compound  symmetry  system  method  remark  result
tetragonal Ru-Co compound RuCo₈  I4/mmm  -  PBEsol+DMFT  -  largest lasting moment of a d shell in the paramagnet 0.701 μB; largest instantaneous moment of a d shell 1.622 μB; mass enhancement of the quasiparticles 2.143
hexagonal CHfNTi  P6̄m2  -  PBEsol+DMFT  -  largest lasting moment of a d shell in the paramagnet 0.141 μB; largest instantaneous moment of a d shell 1.504 μB; mass enhancement of the quasiparticles 1.115
orthorhombic Ru-Co-Ni compound RuCoNi₂  Imm2  ε_[001] = -0.75%, uniaxial  PBEsol+DMFT  -  largest lasting moment of a d shell in the paramagnet 0.773 μB; largest instantaneous moment of a d shell 1.622 μB; mass enhancement of the quasiparticles 1.945
rhombohedral manganese platinum telluride (MnPtTe)  R3m  -  PBEsol+DMFT  -  largest lasting moment of a d shell in the paramagnet 4.712 μB; largest instantaneous moment of a d shell 4.743 μB
trigonal nickel niobium sulfide (Ni₃Nb₂S₈)  P3̄m1  -  PBEsol+DMFT  not the ground state  largest lasting moment of a d shell in the paramagnet 0.711 μB; largest instantaneous moment of a d shell 1.654 μB; mass enhancement of the quasiparticles 2.193
monoclinic tungsten vanadium selenide (WV₃Se₈)  Cm  -  PBEsol+DMFT  -  largest lasting moment of a d shell in the paramagnet 0.576 μB; largest instantaneous moment of a d shell 1.889 μB; mass enhancement of the quasiparticles 1.513
trigonal Co-Au-Cu-Bi compound CoAuCuBi₃  P3̄m1  biaxially strained by -2.4% in the (112̄0) plane  PBEsol+DMFT  -  largest lasting moment of a d shell in the paramagnet 0.335 μB; largest instantaneous moment of a d shell 1.412 μB; mass enhancement of the quasiparticles 1.353
Ni3Cu2Pt  C2/m  -  PBEsol+DMFT  -  largest lasting moment of a d shell in the paramagnet 0.376 μB; largest instantaneous moment of a d shell 1.031 μB; mass enhancement of the quasiparticles 2.220
orthorhombic Sc-Cr-Ir compound Sc₆CrIr₅  Immm  -  PBEsol+DMFT  -  largest lasting moment of a d shell in the paramagnet 3.750 μB; largest instantaneous moment of a d shell 3.923 μB
cubic Nb-Co compound NbCo₇  Fm3̄m  -  PBEsol+DMFT  -  largest lasting moment of a d shell in the paramagnet 0.656 μB; largest instantaneous moment of a d shell 1.728 μB; mass enhancement of the quasiparticles 1.825
monoclinic rubidium palladium mercury chloride (Rb₂PdHg₂Cl₈)  C2/m  -  PBEsol+DMFT  -  largest lasting moment of a d shell in the paramagnet 0.011 μB; largest instantaneous moment of a d shell 0.807 μB
hexagonal iron silicide (Fe₅Si)  P6̄2m  biaxially strained by +1% in the (0001) plane  PBEsol+DMFT  -  largest lasting moment of a d shell in the paramagnet 0.799 μB; largest instantaneous moment of a d shell 1.929 μB; mass enhancement of the quasiparticles 2.054